According to DFT (LDA), KAgC₂ in P4/mmm (-2.25% biaxial (110) strain at constant perpendicular cell length) has a lowest optical phonon at the zone centre (negative if imaginary) of 63.11 cm⁻¹.

According to PET-OMat-S (machine-learned potential), V2Fe in Fmmm has a lowest optical phonon at the zone centre (negative if imaginary) of 150.0 cm⁻¹.

At the DFT-PBEsol level, TiFe₂Co₂Au in Imm2 (remark: doubtful) shows a lowest optical phonon at the zone centre (negative if imaginary) of 132.7 cm⁻¹.

At the DFT-PBEsol level, CaO in P4₂/mnm shows a lowest optical phonon at the zone centre (negative if imaginary) of 72.47 cm⁻¹.

At the PET-MAD-S 1.6 (machine-learned potential) level, RaCd₂Bi₂ in P3̄m1 shows a lowest optical phonon at the zone centre (negative if imaginary) of 36.99 cm⁻¹.

According to DFT-r2SCAN, VGaF₆ in R3̄ (+2.25% biaxial (0001) strain at constant perpendicular cell length) has a lowest optical phonon at the zone centre (negative if imaginary) of 115.0 cm⁻¹.

According to DFT-PBEsol, YAl₃Si₂O₁₀ in Pnn2 has a lowest optical phonon at the zone centre (negative if imaginary) of -173.7 cm⁻¹, a mean electronic relative permittivity of 2.958 and a long-wavelength refractive index (mean over directions) of 1.720.

According to DFT-r2SCAN, BaMgPd₂Ag₂ in P3̄m1 has a lowest optical phonon at the zone centre (negative if imaginary) of 26.80 cm⁻¹.

According to PET-OMat-S (machine-learned potential), TaRuRhGa in F-43m (on the lattice of ZrRuRhGa) has a lowest optical phonon at the zone centre (negative if imaginary) of 120.4 cm⁻¹.

At the DFT-HSE06 level, CuAlSiSe₄ in I4̄ shows a lowest optical phonon at the zone centre (negative if imaginary) of 73.75 cm⁻¹.

According to PET-OMat-S (machine-learned potential), Ta3Mo5 in Amm2 has a lowest optical phonon at the zone centre (negative if imaginary) of 115.2 cm⁻¹.

According to MACE-MPA-0 (machine-learned potential), YNiRh in P6̄m2 has a lowest optical phonon at the zone centre (negative if imaginary) of 125.3 cm⁻¹.

According to PET-MAD-S 1.6 (machine-learned potential), RbLiZrF₆ in P312 has a lowest optical phonon at the zone centre (negative if imaginary) of 68.21 cm⁻¹.

According to r2SCAN+D3(BJ), CuC₂N₃ in Cmcm (+2% biaxial strain parallel to (010)) has a lowest optical phonon at the zone centre (negative if imaginary) of 15.94 cm⁻¹.

According to DFT-r2SCAN, BaPdCuGa in R3m has a lowest optical phonon at the zone centre (negative if imaginary) of 46.73 cm⁻¹.

According to DFT-r2SCAN, Sc₃In₂Al₂N₇ in R3̄m (+1% biaxial strain parallel to (0001)) has a lowest optical phonon at the zone centre (negative if imaginary) of 74.74 cm⁻¹.

According to DFT-r2SCAN, YbPd2Si2 in I4/mmm has a lowest optical phonon at the zone centre (negative if imaginary) of 98.71 cm⁻¹.

According to DFT-r2SCAN, Cu₂GaAlOSe₃ in P1 has a lowest optical phonon at the zone centre (negative if imaginary) of 50.92 cm⁻¹.

At the DFT-PBEsol level, CaMg₂H₆ in P4/mmm (constrained to the SrMg₂H₆ lattice) shows a lowest optical phonon at the zone centre (negative if imaginary) of 117.6 cm⁻¹.

At the DFT (LDA) level, Hg4SSeTe2 in Amm2 shows a lowest optical phonon at the zone centre (negative if imaginary) of 15.95 cm⁻¹.

At the DFT-PBEsol level, Sn5SSe2Te2 in R3m (on the lattice of Ge5SSe2Te2) shows a lowest optical phonon at the zone centre (negative if imaginary) of 56.41 cm⁻¹.

According to PET-OMAD-S (machine-learned potential), MgLa₂HfO₆ in R3̄ has a lowest optical phonon at the zone centre (negative if imaginary) of 55.12 cm⁻¹.

According to MACE-MPA-0 (machine-learned potential), CsK₂TlCl₄ in P2/m has a lowest optical phonon at the zone centre (negative if imaginary) of 16.22 cm⁻¹.

According to DFT-PBEsol, In₂SnBi₂ in C2/m (+1% biaxial strain parallel to (100)) has a lowest optical phonon at the zone centre (negative if imaginary) of 19.66 cm⁻¹.

At the rVV10 level, W₂SnS₃Se₃ in Cm (-1.6% biaxial strain parallel to (001)) shows a lowest optical phonon at the zone centre (negative if imaginary) of 45.41 cm⁻¹.

At the rVV10 level, PdGeTe4 in P2/m (remark: doubtful: it relaxed to a cell whose proportions differ from the given one's by over 8%) shows a lowest optical phonon at the zone centre (negative if imaginary) of 58.65 cm⁻¹.

At the r2SCAN+D4 level, SiO₂ in P6₃22 (under +1.12% shear between [112̄0] and [11̄00]) shows a lowest optical phonon at the zone centre (negative if imaginary) of -27.13 cm⁻¹ and a long-wavelength refractive index (mean over directions) of 1.450. In experiments on unstrained SiO2 (quartz, P3121), the refractive index is 1.553 (at 589.3 nm, 293 K).

According to DFT-HSE06, Ti₂TaAl₅ in Pmmm has a lowest optical phonon at the zone centre (negative if imaginary) of 146.2 cm⁻¹.

According to SevenNet-l3i5+D3(BJ) (machine-learned potential), P3Cl in Cmc21 (remark: doubtful: it relaxed to a cell whose proportions differ from the given one's by over 8%) has a lowest optical phonon at the zone centre (negative if imaginary) of -255.6 cm⁻¹.

According to DFT-PBEsol, Pb₃SiO₈ in Cmmm has a lowest optical phonon at the zone centre (negative if imaginary) of 34.40 cm⁻¹.

According to DFT-HSE06, Ca₂BiBr in R3̄m (+2% axial strain in the [0001] direction) has a lowest optical phonon at the zone centre (negative if imaginary) of 22.02 cm⁻¹.

At the PET-OMat-S (machine-learned potential) level, SrCa2O3 in P-3m1 shows a lowest optical phonon at the zone centre (negative if imaginary) of 112.8 cm⁻¹, a mean lattice thermal conductivity at 300 K of 6.905 W/(m K), a lattice thermal conductivity across the c axis at 300 K of 7.161 W/(m K), a lattice thermal conductivity along the c axis at 300 K of 6.394 W/(m K) and a mean lattice thermal conductivity at 300 K with a single isotope of each element of 6.951 W/(m K).